According to r2SCAN+rVV10, YMg4Rh [No. 51] has a cell volume of 262.1 Å³, a number of formula units Z of 2 and a volume per atom of 21.84 Å³.
According to r2SCAN+rVV10+SOC, Mg2Zr2Cd [No. 139] has a cell volume (Z = 2) of 216.7 Å³.
At the vdW-DF3-opt2 level, bcc Li shows a cell volume of 39.90 Å³, a number of atoms in the cell of 2 and a volume per atom of 19.95 Å³.
According to r2SCAN, Ba3Cu2 [No. 164] has a cell volume (Z = 1) of 181.6 Å³ and a volume per atom of 36.33 Å³.
At the r2SCAN level, Co20Al3B6 [Fm-3m] shows a cell volume of 1124 Å³, a number of formula units Z of 4 and a volume per atom of 9.690 Å³.
According to SevenNet-0 (machine-learned potential), Sr2ZrTiO6 [No. 99] has a cell volume of 137.1 Å³, a number of formula units Z of 1 and a volume per atom of 13.71 Å³.
At the LDA level, KLaTi2O6 [No. 123] shows a cell volume of 115.0 Å³ and a number of atoms in the cell of 10.
At the EAM (force field) level, Ti5CuAl4 [No. 123] shows a cell volume (Z = 1) of 168.4 Å³ and a volume per atom of 16.84 Å³.
At the r2SCAN+rVV10 level, MnSnO4 [No. 14] shows a cell volume (Z = 2) of 126.6 Å³.
At the WC level, AuSn [Pm-3m] shows a cell volume of 42.68 Å³ and a number of atoms in the cell of 2.
At the r2SCAN level, Ca2Ir2ZnSi [P4mm] shows a cell volume (6 atoms) of 123.4 Å³.
According to rev-vdW-DF2, Tm2CdS4 [No. 227] has a cell volume of 1368 Å³ and a number of atoms in the cell of 56.